Computed values

Sr3NiO5 (space group P4/mmm) / r²SCAN (remark: the magnetic order is undecided) / total magnetic moment 0.73 μB per formula unit
Tl2BeCl4 (space group Pnma) / r2SCAN+rVV10 / total spin moment 0.00 μB per formula unit
Ta5Mo4Fe (space group P4/mmm) / r²SCAN (remark: the magnetic order is undecided) / magnetic moment per formula unit 0.00 μB
Mg3Ni20B6 (space group Fm-3m) / GGA-PBE / net magnetic moment 0.00 μB per formula unit
PbCaVO4 (space group I4mm) / GGA-PBEsol (remark: another spin order may be lower) / magnetic moment 0.85 μB per formula unit
VCrPt6 (space group P4/mmm) / WC / total spin moment 3.88 μB/formula unit
ScHf4N5 (space group I4/m) / r²SCAN / total spin moment 0.00 μB per formula unit
Mn3CP (space group Cmcm) / GGA-PBEsol (remark: other calculations of this phase find no net moment) / total spin moment 5.49 μB/formula unit
Rb3CuCl5 (space group Ibam) / r2SCAN+rVV10 / total magnetic moment 1.00 μB/formula unit
ScTi2W2NiCu3 (space group I4mm) / r²SCAN / magnetic moment 0.00 μB/formula unit
CaLaCuFeO6 (space group Pc) / r2SCAN+U / magnetic moment 2.0 μB/formula unit
BaY2WTe6 (space group P21/m) / r²SCAN / magnetic moment 0.00 μB/formula unit
Mn4Fe10O21 (space group C2/c) / r2SCAN+U / net magnetisation per formula unit 0.00 μB
Y2Cu3O6 (space group P6/mmm) / r2SCAN+U / net magnetic moment 0.00 μB/formula unit
NaLi5Mn3F18 (space group C2) / PBE+U (remark: another spin order may be lower) / total magnetization 8.99 μB per formula unit
Ti6C5 (space group C2/m) / r²SCAN / magnetic moment 0.00 μB per formula unit
CaPt2Cu3 (space group P6/mmm) / r²SCAN / magnetic moment 0.00 μB/formula unit
FeC3O3S (space group P-1) / r2SCAN+rVV10 / net magnetic moment 0.00 μB per formula unit
SrYFe2O5 (space group P4/mmm) / OFR2 (remark: other calculations of this phase find no net moment) / total magnetic moment 7.63 μB/formula unit
Ta2Fe2Ir3Rh (space group Fmmm) / r²SCAN (remark: another spin order may be lower) / total magnetic moment per formula unit 5.30 μB
Na4B5C5 (space group Ima2) / r²SCAN / net moment per formula unit 0.00 μB
Sc2Ge3Te (space group Cmcm) / r²SCAN / magnetic moment 0.00 μB per formula unit
Cs2AuMnF6 (space group Fm-3m) / r²SCAN (remark: another spin order may be lower) / total spin moment 4.0 μB per formula unit
Sr2ZnP2 (space group P-6m2) / GGA-PBE / magnetic moment 0.00 μB/formula unit
RuGa2 (space group Fddd) / r²SCAN / net moment per formula unit 0.00 μB
C7H6MnN4O2 (space group P21/c) / r2SCAN+rVV10 / total magnetic moment per formula unit 0.00 μB
PtPd3Ni4 (space group I4/mmm) / WC / total magnetic moment 4.28 μB per formula unit
TiSn3Sb5 (space group Pmmm) / r²SCAN / magnetic moment 0.00 μB/formula unit
Re2Ni3Ge (space group P-3m1) / r²SCAN / total magnetic moment 0.00 μB/formula unit
Pd3Co (space group P6_3/mmc) / GGA-PBEsol / magnetic moment 3.11 μB/formula unit
NiAuTe (space group P2_1/m) / r2SCAN+rVV10 / total magnetic moment per formula unit 0.00 μB
LaCrTaO6 (space group P-31c) / r2SCAN+U / magnetic moment per formula unit 2.00 μB